{"compound": "orthorhombic MgCl2·H2O(100) surface", "space_group": "Pnma", "system": "Cl termination above H", "method": "r²SCAN+rVV10", "outer atoms move out from slab middle (Cl) [Å]": 0.18}
{"compound": "tetragonal CaIn(001) surface", "space_group": "I4/mmm", "system": "half a layer of Ca termination above Ca", "method": "r2SCAN meta-GGA", "outer atoms move out from slab middle (Ca) [Å]": -0.27}
{"compound": "tetragonal YAg2Si2(112) surface", "space_group": "I4/mmm", "system": "Si termination above YAg2", "method": "r2SCAN meta-GGA", "outer atoms move out from slab middle (Si) [Å]": 0.05}
{"compound": "tetragonal Nb4WMo3(110) surface", "space_group": "P4/mmm", "system": "Nb4WMo3 termination above Nb4WMo3", "method": "r2SCAN meta-GGA", "outer atoms move out from slab middle (Nb) [Å]": -0.04, "outer atoms move out from slab middle (W) [Å]": -0.10, "outer atoms move out from slab middle (Mo) [Å]": -0.06}
{"compound": "monoclinic strontium gallate(100) surface", "space_group": "P2_1/c", "system": "O termination above Sr", "method": "r2SCAN meta-GGA", "outer atoms move out from slab middle (O) [Å]": -0.49}
{"compound": "monoclinic KSn(C2O4)F(111) surface", "space_group": "P2_1/c", "system": "Sn termination above half a layer of O, O, F and K", "method": "r²SCAN+rVV10", "outer atoms move out from slab middle (Sn) [Å]": 0.01}
{"compound": "monoclinic Ca3AlN3(010) surface", "space_group": "P2_1/c", "system": "2 Ca termination above Ca", "method": "r2SCAN meta-GGA", "outer atoms move out from slab middle (Ca) [Å]": -0.15}
{"compound": "TiTa3N4", "space_group": "Pm-3m", "system": "(211) surface, ending in half a plane of Ta2N2 over TiTaN2", "method": "r2SCAN meta-GGA", "outer atoms move out from slab middle (Ta) [Å]": -0.38, "outer atoms move out from slab middle (N) [Å]": -0.25}
{"compound": "SrMg2Au", "space_group": "Cmcm", "system": "(001) surface, ending in Mg over SrAu", "method": "r2SCAN meta-GGA", "outer atoms move out from slab middle (Mg) [Å]": -0.15}
{"compound": "rhombohedral TlTmTe2(10-14) surface", "space_group": "R-3m", "system": "Te termination above TlTm", "method": "r²SCAN+rVV10", "outer atoms move out from slab middle (Te) [Å]": 0.04}
{"compound": "tetragonal Sr2Zn4Ga3Sn(112) surface", "space_group": "P-4m2", "system": "Ga termination above Zn", "method": "r2SCAN meta-GGA", "outer atoms move out from slab middle (Ga) [Å]": -0.21}
{"compound": "Sm(IO3)3·2H2O", "space_group": "P-1", "system": "(100) surface, ending in half a plane of O over half a plane of O and O", "method": "r²SCAN+rVV10", "outer atoms move out from slab middle (O) [Å]": 0.16}
{"compound": "cubic VCrMnAl(110) surface", "space_group": "F-43m", "system": "VCrMnAl termination above VCrMnAl", "method": "r2SCAN meta-GGA", "outer atoms move out from slab middle (V) [Å]": -0.03, "outer atoms move out from slab middle (Cr) [Å]": 0.10, "outer atoms move out from slab middle (Mn) [Å]": 0.04, "outer atoms move out from slab middle (Al) [Å]": 0.07}
{"compound": "orthorhombic Ca3Pt4Si4(010) surface", "space_group": "Immm", "system": "Ca3Pt4Si4 termination above Ca3Pt4Si4", "method": "r2SCAN meta-GGA", "outer atoms move out from slab middle (Ca) [Å]": -0.14}
{"compound": "tetragonal EuBi2O4Br(001) surface", "space_group": "P4/mmm", "system": "half a layer of Br termination above Bi", "method": "r2SCAN meta-GGA", "outer atoms move out from slab middle (Br) [Å]": -0.27}
{"compound": "perovskite YVO3(100) surface", "space_group": "Pnma", "system": "2 O termination above Y", "method": "r²SCAN+U", "outer atoms move out from slab middle (O) [Å]": -0.21}